{"compound": "Cd2SnGeAs4", "space_group": "I-4", "method": "BEEF-vdW", "conventional cell volume [Å³]": 456.6, "number of atoms in the cell": 16}
{"compound": "FeSnSe3", "space_group": "P-1", "method": "r2SCAN+rVV10", "unit cell volume (Z = 24) [Å³]": 2940}
{"compound": "Ni(SO4)2", "space_group": "R3", "method": "r2SCAN+U", "unit cell volume (hexagonal axes, 99 atoms) [Å³]": 1368}
{"compound": "CrCo", "space_group": "Pmma", "method": "DFT (PBEsol)", "conventional cell volume [Å³]": 42.02, "number of atoms in the cell": 4}
{"compound": "Eu2CdP2", "space_group": "Cmc2_1", "method": "PBE+U", "conventional cell volume [Å³]": 530.0, "number of atoms in the cell": 20}
{"compound": "Zr6Cu5Ga", "space_group": "Immm", "method": "r2SCAN meta-GGA", "unit cell volume [Å³]": 422.9, "number of formula units Z": 2}
{"compound": "AuFeClBr3", "space_group": "P1", "method": "r2SCAN+D3(BJ)", "volume of the unit cell (Z = 1) [Å³]": 178.9, "volume per atom [Å³]": 29.82}
{"compound": "MgNiAs2O7", "space_group": "P2_1/c", "method": "r2SCAN+U", "cell volume V (44 atoms) [Å³]": 530.2}
{"compound": "WNb", "space_group": "Pm-3m", "method": "PET-MAD-S 1.6 (machine-learned potential)", "conventional cell volume [Å³]": 34.07, "number of atoms in the cell": 2}
{"compound": "Zr2ZnN", "space_group": "Cmcm", "method": "DFT (PBEsol)", "unit cell volume (16 atoms) [Å³]": 243.4}
{"compound": "Mo6TlS8", "space_group": "R-3", "method": "DFT (PBEsol)", "volume of the conventional unit cell (hexagonal axes) [Å³]": 825.3, "number of formula units Z": 3, "volume per atom [Å³]": 18.34}
{"compound": "fcc Y", "space_group": "Fm-3m", "method": "DFT (PBE)", "cell volume [Å³]": 129.7, "number of atoms in the cell": 4}